Computed values

At the DFT-r2SCAN level, Ti3Rh2Zn (P-3m1) shows a formation energy relative to the convex hull of 86 meV atom⁻¹, a cohesive energy Ec of 4.98 eV per atom, a density of states at the Fermi energy of 0.79 per eV per atom, a bare electronic specific heat coefficient γ of 11.16 mJ/(mol K²) and a calculated density of 7.59 g/cc.
At the DFT-r2SCAN level, ZrV2Pd9 (#166) shows a formation energy relative to the convex hull of 5 meV atom⁻¹, a cohesive energy Ec of 4.79 eV per atom, a density of states at the Fermi energy of 0.56 per eV per atom, a bare electronic specific heat coefficient γ of 16.0 mJ/(mol K²) and a calculated density of 10.55 g/cc.